Simulation summary

DFT-r2SCAN run on HfRu4Zn2Ge [P4/mmm] finished: unit-cell volume = 114.0 Å³, number of formula units Z = 1, volume per atom = 14.25 Å³
PET-OMat-S (machine-learned potential) run on TiNi2 [Fd-3m] finished: unit cell volume = 299.1 Å³, number of atoms in the cell = 24
r2SCAN+rVV10 run on Cs3HgBr5 [Pnma] finished: cell volume (Z = 4) = 1426 Å³, volume per atom = 39.60 Å³
DFT-r2SCAN run on CsCd2AlTe4 [P2] finished: cell volume V (8 atoms) = 350.6 Å³, volume per atom = 43.83 Å³
DFT-HSE06 run on Ca(OH)2 [P-3m1] finished: conventional cell volume (Z = 1) = 55.95 Å³
DFT-PBE run on NaBiS2 [R-3m] finished: conventional cell volume (hexagonal axes, 12 atoms) = 293.2 Å³, volume per atom = 24.43 Å³
MACE-MPA-0 (machine-learned potential) run on Bi2RuScO6 [R3] finished: conventional cell volume (hexagonal axes) = 405.6 Å³, number of formula units Z = 3, volume per atom = 13.52 Å³
DFT-PBEsol run on Ni2AgAl3 [P3m1] finished: volume of the unit cell (6 atoms) = 82.28 Å³
PET-MAD-S 1.6+D3(BJ) (machine-learned potential) run on AlBNAs [P-6m2] finished: volume of the unit cell (4 atoms) = 62.89 Å³
r2SCAN+U+rVV10 run on BiMnF6 [P-1] finished: unit cell volume = 417.3 Å³, number of formula units Z = 4
PET-OMAD-S (machine-learned potential) run on Ag3Bi [Pm-3m] finished: unit cell volume = 78.39 Å³, number of formula units Z = 1
MACE-MPA-0 (machine-learned potential) run on Au2S3 [Fdd2] finished: cell volume V (40 atoms) = 893.5 Å³
MACE-MPA-0 (machine-learned potential) run on HfZr4CN4 [R-3m] finished: unit cell volume (hexagonal axes) = 368.3 Å³, number of atoms in the cell = 30
r2SCAN+rVV10 run on Ba8RhAs3Cl4 [R-3m] finished: unit cell volume (hexagonal axes, 48 atoms) = 1682 Å³
TM run on KScTe2 [R-3m] finished: conventional cell volume (hexagonal axes) = 380.1 Å³, number of atoms in the cell = 12, volume per atom = 31.67 Å³
PET-MAD-S 1.6+D3(BJ) (machine-learned potential) run on Ga4Al4Se7S [P3m1] finished: conventional cell volume = 386.6 Å³, number of formula units Z = 1
DFT-r2SCAN run on Bi3SbSe3Te3 [Cm] finished: unit-cell volume = 655.1 Å³, number of formula units Z = 2
DFT-r2SCAN run on Mg2CoGa2 [I4/mmm] finished: cell volume = 163.3 Å³, number of atoms in the cell = 10
DFT-r2SCAN run on MgRu2P [Cmcm] finished: volume of the conventional unit cell (Z = 4) = 228.3 Å³
DFT-r2SCAN run on W2As3 [C2/m] finished: cell volume (Z = 4) = 349.6 Å³
MACE-MPA-0 (machine-learned potential) run on MnAl6Sn2 [P-62m] finished: unit cell volume (Z = 1) = 165.4 Å³
DFT-PBEsol run on Na3Cu3P2Se8 [P1] finished: unit cell volume = 370.0 Å³, number of formula units Z = 1
HISS run on Cu2PbTe3 [Imm2] finished: volume of the unit cell (12 atoms) = 353.7 Å³, volume per atom = 29.47 Å³
DFT-PBEsol run on KAlS2 [P-4m2] finished: unit-cell volume (4 atoms) = 102.8 Å³, volume per atom = 25.70 Å³
r2SCAN+D3(BJ) run on SiO2 [P6322] finished: unit cell volume = 184.7 Å³, number of atoms in the cell = 12
DFT-PBEsol run on Pd7Zn [I4/mmm] finished: conventional cell volume (Z = 2) = 229.7 Å³
DFT-r2SCAN run on LaPd4Au [Cmmm] finished: volume of the conventional unit cell (12 atoms) = 227.1 Å³, volume per atom = 18.93 Å³
DFT-r2SCAN run on Li2UPt2 [I4/mmm] finished: unit-cell volume (Z = 2) = 173.4 Å³
DFT-r2SCAN run on tetragonal LaC2 finished: unit cell volume (6 atoms) = 103.7 Å³
rMS-RPBEl run on Nb2MnRu [Fm-3m] finished: conventional cell volume (16 atoms) = 239.7 Å³
r2SCAN+rVV10 run on BaCuVSe4 [I-4] finished: cell volume = 349.2 Å³, number of formula units Z = 2
DFT-HSE06 run on YInN2 [Pna21] finished: unit cell volume (16 atoms) = 265.3 Å³